r²SCAN+U gives the (11-26) facet of CrF3 (R-3c) an E_surf of 1.12 J/m^2.

r²SCAN+D3(BJ) gives the (110) facet of Cu2SnS3 (Cmc21) (d_slab = 11.4 Å) (remark: doubtful: it includes the strain energy of another functional's geometry) an E_surf of 0.64 J/m^2.

DFT-r2SCAN predicts that the (001) facet of La3Cu2 (C2/m) has an E_surf of 0.68 J/m^2.

DFT-r2SCAN gives the (100) facet of Mg2AsN3 (Cmc21) an E_surf of 1.49 J/m^2.

DFT-r2SCAN gives the (001) facet of Ca4Tm2Pb2CO (P4/mmm) an E_surf of 0.90 J/m^2.

DFT-r2SCAN gives the (111) facet of La4IrO7 (C2/m) an E_surf of 0.88 J/m^2.

DFT-r2SCAN predicts that the (110) surface of TlTaO3 (Fd-3m) (remark: may be polar) has an E_surf of 1.33 J/m^2.

r²SCAN+rVV10 predicts that the (0001) facet of Bi2SeS2 (R-3m) (outermost layer S, subsurface Bi) has an E_surf of 0.14 J/m^2.

DFT-HSE06 predicts that the (101) facet of scheelite-type ScVO4 (I41/a) (d_slab = 13.2 Å) has an E_surf of 0.75 J/m^2.

DFT-r2SCAN predicts that the (10-17) facet of Hf2Nb2C3 (R-3m) has an E_surf of 2.07 J/m^2.

DFT-r2SCAN gives the (112) facet of La3CrN5 (I4/mcm) (outermost layer half a layer of La, subsurface N) an E_surf of 1.23 J/m^2.

DFT-HSE06 gives the (010) surface of CdGePAs (Cc) (4.1 Å film) an E_surf of 0.49 J/m^2.